Crystal; Symmetry; Case; Functional; Remark; Result
A15 Mo3Al; Pm-3n; +2% uniaxial strain along [111]; DFT-r2SCAN; -; volume 15 Å³ per atom
PtOF2; Pca21; -; r2SCAN + spin-orbit coupling; "The undoped crystal's own electrons and holes change the coefficient by 10 μV/K or more up to 10¹⁸ per cm³ at 600 K and up to 10²⁰ at 900 K, and the second set's often at heavier doping and lower temperature too. Those values, of which some even have their sign reversed, hang on the gap, and on giving electrons and holes the same relaxation time. r2SCAN usually makes a gap too narrow. HSE06 gives these bands a gap of 2.24 eV; The holes are so heavy that they may hop rather than move in bands, which the calculation assumes"; "electrical conductivity per relaxation time σ/τ of the undoped material at 600 K 0.0023 ×10¹⁸ per Ω m s; electrical conductivity per relaxation time σ/τ of the undoped material at 900 K 0.060 ×10¹⁸ per Ω m s"
Sr2ZnSi2O7 (strontium zinc silicate); P-421m; lithium substitutional on zinc (Li_Zn), in the growth that favours it most; r2SCAN with HSE06 band edges; further charges may be stable; energy of defect formation with the Fermi level at the gap centre 0.06 eV
ScHf4Ti; C2; -; DFT-r2SCAN; -; "small-sphere absorption in water over the 400–700 nm range 12 μm²/μm³; small-sphere absorption in water over the 700–1350 nm range 4.9 μm²/μm³"
PdGa3; Pnma; -; DFT-r2SCAN; -; "mean atoms-in-molecules (AIM) charge on Pd -0.83 e; mean atoms-in-molecules (AIM) charge on Ga 0.28 e"
α-quartz GeO2; P3121; N on O's site next to Y on Ge's site; DFT-HSE06; "N_O–Y_Ge can rearrange into a lower defect; the host may rearrange around N_O–Y_Ge(+1); Y_Ge can rearrange into a lower defect"; Eb ((N_O–Y_Ge) (q = +1) from N_O (q = +1) + Y_Ge (q = 0), energy released on pairing) 2.82 eV
a-Al20.4Si14.8B1.9O63; -; -; r2SCAN with HSE06's shift; a learned potential made the glass; "theoretical E_Tauc 6.22 eV; refractive index at 633 nm 1.577"
Li3TaTe4; P-43m; -; DFT-PBEsol; -; "wavenumber of the lowest-lying optical phonon at the Brillouin zone centre (negative if imaginary) 26.94 1/cm; average high-frequency dielectric constant 4.400; polarization-averaged long-wavelength refractive index 2.098; ne − no 0.000"
AuCrO4; P21/m; -; r2SCAN+U; -; "distance to the convex hull 86 meV per atom; theoretical density 5.94 g cm⁻³; formation energy with SOC -1.060 eV/atom"
Au4BP; P4/mmm; -; SevenNet-l3i5 (machine-learned potential); -; volume 17 Å³ per atom
Ni3(O2)4; R-3; -; r2SCAN+U; -; "partial DOS of Ni 3d states at EF per eV and Ni atom 0.19; partial DOS of O 2p states at EF per eV and O atom 0.36"
Ho6WO12; R-3; at 600 K; DFT-r2SCAN; -; "median mean free path of heat-carrying phonons 17 nm; κ-weighted median phonon speed 2.6 km/s; median heat-carrier lifetime 6.3 ps"
C34H26F2N10O4Pd; P-1; -; r2SCAN+rVV10; -; "number of electrons in occupied 2p states per N atom 2.9; nitrogen 2p band centre (filled states only, valence band top at zero) -5.66 eV; number of electrons in occupied 1s states per H atom 0.7; hydrogen 1s band centre (filled states only, valence band top at zero) -6.57 eV; number of electrons in occupied 2p states per F atom 5.2; fluorine 2p band centre (filled states only, valence band top at zero) -6.57 eV"
C10H8BrNO2; P-1; -; r2SCAN+rVV10; -; "electron DOS mass mde 6.2 m0; effective conduction band density of states (300 K) 3.8e+20 cm⁻³; spacing of the two lowest CBs 0.01 eV; hole eff. mass 1.9 m0; hole density-of-states effective mass 1.8 m0; effective density of states for holes at T = 300 K 6.1e+19 cm⁻³"
Ba3Si2B6O16; P-1; -; DFT-r2SCAN; -; "mean on-site interatomic force constant (IFC) for Ba 103 N/m; mean on-site interatomic force constant (IFC) for Si 764 N/m; mean on-site interatomic force constant (IFC) for B 534 N/m; mean on-site interatomic force constant (IFC) for O 374 N/m"
FeRuAl4; Cmmm; -; RPA@r2SCAN; -; ΔE_mix vs. I4/mmm RuAl2 and I4/mmm FeAl2 19.12 meV per atom
YSc6Zr2; P-6m2; -; DFT-r2SCAN; -; local magnetic moment on Y 0.29 μ_B
FeTh2Se5; C2/c; -; DFT-r2SCAN; -; mean Fe spin moment together with the spin it induces in its surroundings 3.83 μ_B
SrRhPdSnSb; P4/nmm; -; DFT-r2SCAN; -; ⟨ε2^inter⟩ (800–2500 nm) 24
Zn2FeV3O11; P-1; -; r2SCAN+U; -; "mean atoms-in-molecules (AIM) charge on Zn 1.44 e; mean atoms-in-molecules (AIM) charge on Fe 1.99 e; mean atoms-in-molecules (AIM) charge on V 2.32 e; mean atoms-in-molecules (AIM) charge on O -1.07 e"
GdAuSe2; P-421m; -; DFT-r2SCAN; -; splitting between the top valence band and the next same-spin band 0.00 eV
ZnGaAlSe4; I-4; electrons; r2SCAN + spin-orbit coupling; -; "thermoelectric power at 300 K and a carrier density of 1e+18 cm⁻³ -288 μV K⁻¹; thermoelectric power at 300 K and a carrier density of 1e+19 cm⁻³ -117 μV K⁻¹; thermoelectric power at 300 K and a carrier density of 1e+20 cm⁻³ -39 μV K⁻¹"
VNi5; P2/m; -; DFT-r2SCAN; -; volume 11 Å³ per atom
CeNiBeSi2; I-4m2; -; DFT-HSE06; -; theoretical bandgap 0.0 eV